DFT results

r2SCAN linear response, Monte Carlo run on KRuO3 (potassium ruthenium oxide) in R-3, rhombohedral, transition: Néel finished: T_N (linear response) = 394 K
r2SCAN linear response, Monte Carlo run on Ba3TiTc2O9 (barium titanium technetium oxide) in P-3m1, trigonal finished: T_N (linear response) = 489 K